Calculated properties

MgVIr$_{2}$ (space group P4/mmm) by DFT-r2SCAN => plasma frequency 6.03 eV, v$_{F}$,rms 5.83 ×10⁵ m/s, product of electrical resistivity ρ and carrier mean free path λ 8.73 ×10⁻¹⁶ Ω m², minimum unscreened plasma frequency 5.31 eV, largest principal plasma frequency 7.25 eV, best-axis ρλ 6.16 ×10⁻¹⁶ Ω m²